When spodumene (LiAlSi2O6) is calculated with HSE, the net magnetic moment μ is 0.0 μB/atom. When CaZrSb (space group P4/nmm) is calculated with r²SCAN, the net magnetic moment μ is 0.0 μB/atom. When Pr2Co3Al9 (space group Cmcm) is calculated with r²SCAN (remark: 4f moments left out), the net magnetic moment μ is 0.0 μB/atom. We ran r2SCAN+U+rVV10 on HgTi2I6 (space group C2/m) and found that its net magnetic moment μ is 0.2 μB/atom. We ran r²SCAN on NiPd14Zn (space group Amm2) and found that its net magnetic moment μ is 0.3 μB/atom. When CuAs2O6 (space group C2/c) is calculated with r²SCAN, the net magnetic moment μ is 0.0 μB/atom. When Ba5MgAu2 (space group I4/mcm) is calculated with r²SCAN, the net magnetic moment μ is 0.0 μB/atom. We ran r²SCAN on VWAsP (space group Pmn21) and found that its net magnetic moment μ is 0.0 μB/atom. We ran r²SCAN on Cr2PdSe6 (space group P-31m) (under 2 GPa pressure) and found that its net magnetic moment μ is 0.5 μB/atom. When NaCl-type CeTe is calculated with r2SCAN+rVV10, the net magnetic moment μ is 0.6 μB/atom. We ran r²SCAN on LaScZn4 (space group P6/mmm) and found that its net magnetic moment μ is 0.0 μB/atom. We ran r²SCAN on TiIr (space group Cmmm) and found that its net magnetic moment μ is 0.0 μB/atom. We ran r²SCAN on Nb4Fe2N (space group Fd-3m) and found that its net magnetic moment μ is 0.7 μB/atom. When MgTaFe4 (space group F-43m) is calculated with r²SCAN, the net magnetic moment μ is 1.2 μB/atom. When VRh2Pt (space group P4/mmm) is calculated with r²SCAN, the net magnetic moment μ is 0.0 μB/atom. We ran r2SCAN+U on CdMn2TiO6 (space group R3) and found that its net magnetic moment μ is 0.8 μB/atom. When Ba6Ti3Te2O18 (space group R-3m) is calculated with r²SCAN, the net magnetic moment μ is 0.0 μB/atom. When Li3InV2O8 (space group C2/m) is calculated with r²SCAN, the net magnetic moment μ is 0.0 μB/atom. When Sc6C3P (space group P21/m) is calculated with r²SCAN, the net magnetic moment μ is 0.0 μB/atom. We ran r²SCAN on BeAl2Se4 (space group Fd-3m) and found that its net magnetic moment μ is 0.0 μB/atom. When Na2CdGeO4 (space group Pc) is calculated with r²SCAN, the net magnetic moment μ is 0.0 μB/atom. We ran r2SCAN+rVV10 on BaVSe3 (space group Cmc21) and found that its net magnetic moment μ is 0.2 μB/atom. We ran r²SCAN on Ti8C3N2 (space group R-3m) and found that its net magnetic moment μ is 0.0 μB/atom. We ran r2SCAN+rVV10 on Y7IrSe5 (space group Cmc21) and found that its net magnetic moment μ is 0.0 μB/atom.